Calculated properties

Q: What does DFT (r2SCAN) give for silver arsenide (Ag14As) (C2/m, no. 12)?
A: The unit cell volume (60 atoms) is 1047 Å³.

Q: What does DFT (LDA) give for KCaClBr2 (Cmcm, no. 63)?
A: The volume of the unit cell is 556.5 Å³ and the number of atoms in the cell is 20.

Q: What does DFT (r2SCAN) give for RbPbPdF6 (Imma)?
A: The volume of the conventional unit cell (36 atoms) is 641.9 Å³.

Q: What does DFT (PBEsol) give for strontium bismuth oxide (Sr2Bi2O7) (C2/m, no. 12)?
A: The unit cell volume is 425.7 Å³, the number of atoms in the cell is 22 and the volume per atom is 19.35 Å³.

Q: What does optB88-vdW give for Hg4S3Se (Pmn21, no. 31)?
A: The conventional cell volume is 429.6 Å³, the number of formula units Z is 2 and the volume per atom is 26.85 Å³.

Q: What does DFT (r2SCAN) give for LiPt2Cu intermetallic (Cmmm, no. 65)?
A: The unit cell volume (Z = 2) is 106.8 Å³ and the volume per atom is 13.35 Å³.

Q: What does DFT (r2SCAN) give for lead titanium zirconium oxide (Pb2TiZrO6) (P4/mmm, no. 123)?
A: The unit cell volume (10 atoms) is 132.7 Å³ and the volume per atom is 13.27 Å³.

Q: What does DFT (PBE) give for tetragonal PbTiO3 (P4mm, no. 99) (remark: doubtful: it relaxed to a cell whose proportions differ from the given one's by over 8%)?
A: The cell volume V (Z = 1) is 70.35 Å³.

Task: estimate the DFT (r2SCAN) result for lanthanum tungsten nitride (LaWN3) (C2/c, no. 15).
Answer: volume of the conventional unit cell 810.0 Å³ and number of formula units Z 8

Task: estimate the WC result for ordered W0.5Mo0.5 (Cmmm, no. 65).
Answer: conventional cell volume (4 atoms) 62.40 Å³

Task: estimate the r²SCANh result for MgZn26S27 (F-43m).
Answer: unit cell volume 4253 Å³ and number of atoms in the cell 216

Task: estimate the DFT (r2SCAN) result for Ti7Co6 intermetallic (R-3m, no. 166).
Answer: unit cell volume (hexagonal axes, Z = 3) 513.4 Å³

Task: estimate the DFT (r2SCAN) result for KTlSeS (Ima2).
Answer: unit cell volume 449.0 Å³, number of formula units Z 4 and volume per atom 28.07 Å³

Q: What does r²SCAN+rVV10 give for potassium tungsten nitride (KW4N5) (P4/mmm, no. 123)?
A: The cell volume (10 atoms) is 130.6 Å³.

Task: estimate the DFT (PBEsol) result for ordered Ta0.5Nb0.5P (Cc, no. 9).
Answer: unit cell volume (32 atoms) 496.3 Å³ and volume per atom 15.51 Å³

Task: estimate the r²SCAN+D3(BJ) result for yttrium thallium oxide (YTlO3) (R32, no. 155).
Answer: unit cell volume (hexagonal axes) 434.2 Å³, number of atoms in the cell 30 and volume per atom 14.47 Å³